Simulation summary

DFT-r2SCAN predicts that cubic Ba2YPtO6 (Fm-3m, cubic) has a G of 77.4 GPa, an elastic modulus (E) of 198 GPa, a transverse contraction ratio of 0.28, a ρ_calc of 7.43 g cm⁻³, a bulk modulus under hydrostatic loading of 148 GPa and a universal anisotropy of 0.36. DFT-HSE06 predicts that the hexagonal CuH(21-30) surface (P6_3mc, hexagonal) (top layer CuH, then CuH, from the bulk band edges) has a surface IP of 5.04 eV.